Simulation summary

| crystal | symmetry | system | functional | remark | result |
|---|---|---|---|---|---|
| SrTiPt₂In | I4̄m2, No. 119 | keeping the SrTiPt₂Al lattice | PET-MAD-S 1.6 (machine-learned potential) | - | lowest ω_opt(Γ) (< 0 if imaginary) 86.16 cm⁻¹ |
| Rb₂CuCl₅ | I4mm, No. 107 | - | r²SCAN+rVV10 | - | net spin moment 0.00 Bohr magnetons per atom |
| LiInP₂O₇ | P2₁, No. 4 | positive charge carriers (holes) | HSE06+SOC | The holes are so heavy that they may hop rather than move in bands, which the calculation assumes | thermoelectric power at 600 K and a carrier density of 1e+18 cm⁻³ 812 uV/K; thermoelectric power at 600 K and a carrier density of 1e+19 cm⁻³ 613 uV/K; thermoelectric power at 600 K and a carrier density of 1e+20 cm⁻³ 414 uV/K; thermoelectric power at 600 K and a carrier density of 1e+21 cm⁻³ 214 uV/K |
| C24H26Cl2CoN4O16 | P-1 | - | r²SCAN+rVV10 | - | Co magnetic moment 2.57 μ_B |
| rhombohedral LaSb₅O₁₂(101̄4)/cubic Lu₂Ti₂O₇(110) | - | - | r²SCAN+rVV10 | - | work per unit area to separate the interface into two free surfaces 1.31 J m-2; smallest cross-interface atomic separation 1.89 Å; interface dipole potential step ΔV 0.30 eV |
| ZnNi₉O₁₀ | P1̄, No. 2 | - | r²SCAN+U and HSE06 | - | optical permittivity ε_opt 5.01; ionic contribution to the dielectric constant 7.52; refractive index 2.24; n_max − n_min 0.005; below-bandgap Fresnel reflectance 0.146; electronic polarizability volume 25.2 Å³ per formula unit |
| wolframite-type MgMoO₄ | - | fluorine replacing oxygen, 4g position, fractional coordinates 0.28, 0.39, 0.06, growth environment where the defect forms most readily | r²SCAN with HSE06 band edges | further charges may be stable | midgap formation energy -0.67 eV |
| ordered Mg₇Sn₀.₅Si₀.₅ | P6̄m2, No. 187 | - | r²SCAN | - | DOS at the Fermi level (SOC included) 0.41 per eV per atom |